DFT results

DFT (PBEsol) gives Zn₇S₂Se₃Te₂ (space group R3m) a calculated direct gap E_g,dir of 0.309 eV.

HSE06+D3 gives a two-dimensional crystal of ZrS₂I₂ (space group P-1) (1 ML) a calculated direct gap E_g,dir of 2.424 eV.

HSE06 hybrid DFT gives InGa₃SbAs₃ (space group P3m1) a calculated direct gap E_g,dir of 0.331 eV.

B3LYP predicts that PbGaAlS₄ (space group P4/nbm) has a calculated direct gap E_g,dir of 3.279 eV.

HSE06 hybrid DFT predicts that Pb₄SSe₂Te (space group R3m) (-1.5% (11-20) biaxial strain) has a calculated direct gap E_g,dir of 0.814 eV, a ΔE vs. the undeformed cell of 4.108 meV/atom and a mean in-plane stress (negative in compression) of -1.506 GPa.

TASK gives Ag₂ZnSiTe₄ (space group I-4) a calculated direct gap E_g,dir of 1.633 eV.

HSE06 hybrid DFT gives Ag₃LaGa₂O₆ (space group C2/m) (-1% uniaxial strain parallel to [100]) a calculated direct gap E_g,dir of 2.266 eV, a ΔE vs. the undeformed cell of 0.659 meV/atom and a tension-positive uniaxial stress of -1.501 GPa.

DD-r²SCANH+SOC predicts that KLaHf₂O₆ (space group C2/m) has a calculated direct gap E_g,dir of 6.681 eV.

r²SCAN+rVV10 gives Cd₅S₄Se(100) surface (space group I-4) (4.6-Å-thick slab) a calculated direct gap E_g,dir of 1.928 eV.

evGW0@r²SCAN gives ZnTiF6 (space group Fm-3m) (at 4 GPa) (remark: doubtful: the step to a band edge, which was taken from another method's bands, may not hold here) a calculated direct gap E_g,dir of 10.13 eV.

GAM predicts that InGaZnO4 (space group R3m) (-1.5% biaxial strain in the (11-20) plane) has a calculated direct gap E_g,dir of 1.457 eV. In the lab, unstrained InGaZnO4 (R-3m) shows a band gap of 3.5 eV (single crystal).

DFT (PBEsol) gives InAl₂GaAs₂P₂ (space group Cm) a calculated direct gap E_g,dir of 0.830 eV.

HISS predicts that Ba2GaNbO6 (space group Fm-3m) (+3% biaxial strain in the (111) plane) has a calculated direct gap E_g,dir of 5.243 eV.

GW (G0W0@HSE06) gives MgCd2WO6 (space group R3) (+3% shear strain between [0001] and [11-20]) a calculated direct gap E_g,dir of 4.250 eV.

HSE06 hybrid DFT gives LaInS₂ (space group R-3m) a calculated direct gap E_g,dir of 2.751 eV and a directional harmonic mean hole mass ⟨1/m_h*⟩⁻¹ of 0.348 m_e.

r²SCAN50 gives K₂SiAsP (space group Ima2) (-2.4% axial strain along [001] at fixed cross-section) a calculated direct gap E_g,dir of 4.558 eV.